| Formula | Space group | System | Theory | Remark | Result |
|---|---|---|---|---|---|
| Ba3Sc2O5F2 | I4/mmm | - | r²SCAN | - | shear modulus of elasticity 46.1 GPa; Young modulus 120 GPa; Poisson ratio (ν) 0.30; theoretical density 5.39 g/cm^3; bulk modulus 98.4 GPa; universal anisotropy 0.58 |
| AlGa3P2Sb2 | R3m | +2.4% strain applied along the [11-20] axis | LDA | - | strain energy per atom 3.798 meV/atom; uniaxial normal stress (compression negative) 2.200 GPa |
| SnPt6Sc | P4/mmm | - | r²SCAN | - | shear modulus of elasticity 78.7 GPa; Young modulus 211 GPa; Poisson ratio (ν) 0.34; theoretical density 17.3 g/cm^3; bulk modulus 219 GPa; universal anisotropy 0.25 |
| C2Cl4S2 | P21/c | - | optB88-vdW | - | lowest q = 0 optical phonon frequency ν_opt (minus sign if imaginary) 28.46 1/cm |
| MgCN2(01-12) (R-3m) with a CoSn2(101) (I4/mcm) overlayer | - | - | r²SCAN+rVV10 | this method failed a lab check: work of separation | ideal work of separation (W_sep) 0.36 J/m² |
| TcReTl2Se4 | R-3 | - | an optimally tuned hybrid (PBE-based) | - | tuned short-range exact-exchange mixing parameter 23.3 %; ⟨r²⟩ − ⟨r⟩² of the Wannier function used for tuning 3.30 Å² |
| BaSr2MgSi2O8 | P-3m1 | Mg vacancy | r²SCAN with HSE06 band edges | - | PL FWHM (300 K, electron capture, initial charge -1) 0.71 eV |
| Ga3Ni2Eu | Cmcm | - | r²SCAN | - | magnetic moment per atom 0.00 Bohr magnetons per atom |
| Ta6ScC3S6 | C2/m | - | r²SCAN | - | average interband ε₂ between 800 and 2500 nm 14 |
| Cu5Au3 | Cmmm | at a pressure of 6 GPa | r²SCAN | - | average volume per atom 13.4 Å³ per atom |
| PtP2S6 | R3 | T/K = 300 | r²SCAN+rVV10 | - | frequency at which the normalised accumulated lattice thermal conductivity for 100 nm crystallites reaches 50% 57 1/cm; frequency at which the normalised accumulated lattice thermal conductivity for 100 nm crystallites reaches 90% 107 1/cm |
| RuCa2Li3O6 | C2/m | - | r²SCAN | - | Ca-site V_zz 2.27 ×10²¹ V/m²; Ca-site field-gradient asymmetry parameter 0.36; unsigned quadrupole coupling constant (QCC) of Ca 2.24 MHz; highest nuclear quadrupole resonance frequency of calcium 0.474 MHz; Ru-site V_zz 2.15 ×10²¹ V/m²; Ru-site field-gradient asymmetry parameter 0.48 |
| Li6Nb2O7 | P-1 | - | HSE06 | - | calculated bandgap energy 1.29 eV |
| SnZnO2 | C2/m | - | r²SCAN shifted to the HSE06 gap | - | refractive index for 589 nm light polarised at an angle of 5° to the a-axis 2.48; real part of the refractive index at 589 nm with the electric field 3° off the b axis 2.65; refractive index at 589 nm nearly normal to the ab plane 2.65 |
| In2PdCo | P4/mmm | - | r²SCAN with spin–orbit coupling | - | m_orb(Co) for M ∥ c 0.053 Bohr magnetons; m_orb(Pd) for M ∥ c 0.000 Bohr magnetons; m_orb(Co) for M ∥ a 0.071 Bohr magnetons; m_orb(Pd) for M ∥ a 0.003 Bohr magnetons |
| RuTiF6 | R-3 | - | r²SCAN+U | - | shear modulus of elasticity 29.7 GPa; Young modulus 62.5 GPa; Poisson ratio (ν) 0.05; theoretical density 4.19 g/cm^3; bulk modulus 19.6 GPa; universal anisotropy 5.8 |